Simulation summary

C8H7NO2 in P21 was studied in r²SCAN, where its computed VBM–CBM gap equals 2.72 eV. Within r2SCAN+rVV10, LaYO2I2 in P4mm is found to have a shortest Y–O distance of 2.27 angstrom, a shortest La–O distance of 2.37 angstrom, a shortest Y–I distance of 3.41 angstrom and a shortest La–I distance of 3.43 angstrom. Within r2SCAN+U, Ca2 K3 Mo1 O6 in C2/m is found to have a ⟨q_Bader⟩(K) of 0.81 e, a ⟨q_Bader⟩(Ca) of 1.55 e, a ⟨q_Bader⟩(Mo) of 2.59 e and a ⟨q_Bader⟩(O) of -1.35 e. Cr1 F6 Ge1 in R-3 was studied in r²SCAN, where its magnetic moment per atom equals 0.50 μ_B/atom. Within HSE, Hf2CoPtGe2 in P3m1 is found to have a mean density of states in a window of roughly ±0.2 eV centred on E_F of 0.348 states/eV per atom. Within GGA-PBEsol, Lu1 O2 Sc1 Y6 in Fm-3m is found to have a cell volume per atom of 22.4 Å³ per atom. Within r²SCAN, Ca3 Cu4 Zn4 in I-43m is found to have an energy of the highest-frequency phonon mode of 34 meV. Cu2 Ni7 Y3 in R-3m was studied in r²SCAN, where its modulus of rigidity (G) equals 52.6 GPa, its tensile modulus equals 140 GPa, its Poisson ratio (ν) equals 0.33, its mass per unit volume equals 7.77 g/cm^3, its K equals 139 GPa and its elastic anisotropy (universal index) equals 0.26.